Computed values

ZnC4O4·2H2O (space group C2/c) | r2SCAN (remark: without LO-TO splitting) | highest-frequency Γ mode without LO–TO splitting: 3544 1/cm
ZrMoP (space group P-62m) | r2SCAN (remark: without LO-TO splitting) | highest-frequency Γ mode without LO–TO splitting: 391 1/cm
Pb2AgBr5 (space group C2/c) | r2SCAN+rVV10 (remark: without LO-TO splitting) | highest-frequency Γ mode without LO–TO splitting: 139 1/cm
Pb3SiGe4 (space group Amm2) | r2SCAN (remark: without LO-TO splitting) | highest-frequency Γ mode without LO–TO splitting: 307 1/cm
TlTeH (space group P-1), -0.8% biaxial strain in the (100) plane | rVV10 (remark: without LO-TO splitting) | highest-frequency Γ mode without LO–TO splitting: 4187 1/cm
SnO (tin monoxide) (space group Pmn2_1), +1.5% shear strain between [100] and [010] | r2SCAN+rVV10 (remark: without LO-TO splitting) | highest-frequency Γ mode without LO–TO splitting: 527 1/cm
MoV (space group P4/nmm) | MACE-MPA-0 (machine-learned potential) (remark: without LO-TO splitting) | highest-frequency Γ mode without LO–TO splitting: 309 1/cm
Pb4SSe2Te (space group R3m), at 1.5 GPa | GFN1-xTB (tight binding) (remark: without LO-TO splitting) | highest-frequency Γ mode without LO–TO splitting: 272 1/cm
Au2MgF8 (space group C2/m), -3% biaxial strain in the (001) plane | HSE06+D3(BJ) (remark: without LO-TO splitting) | highest-frequency Γ mode without LO–TO splitting: 667 1/cm
C12H18Cd2Cl4N6Se2 (space group P-1) | PET-OMAD-S+D3(BJ) (machine-learned potential) (remark: without LO-TO splitting) | highest-frequency Γ mode without LO–TO splitting: 3303 1/cm
RbC3O3 (rubidium rhodizonate) (space group C2/m) | r2SCAN (remark: without LO-TO splitting) | highest-frequency Γ mode without LO–TO splitting: 1677 1/cm
rocksalt yttrium nitride, +2.4% shear strain between [001] and [110] | rVV10 (remark: without LO-TO splitting) | highest-frequency Γ mode without LO–TO splitting: 191 1/cm
BeHg2CdTe4 (space group I-4) | PBEsol (remark: without LO-TO splitting) | highest-frequency Γ mode without LO–TO splitting: 430 1/cm
NiTa (space group P4/nmm) | EAM (force field) (remark: without LO-TO splitting) | highest-frequency Γ mode without LO–TO splitting: 232 1/cm
CrAsSiO (space group P4/nmm) | CHGNet 0.3.0 (machine-learned potential) (remark: doubtful: it relaxed to a cell whose proportions differ from the given one's by over 8%; without LO-TO splitting) | highest-frequency Γ mode without LO–TO splitting: 489 1/cm
AuTlRb2H6 (space group Fm-3m) | WC (remark: without LO-TO splitting) | highest-frequency Γ mode without LO–TO splitting: 1291 1/cm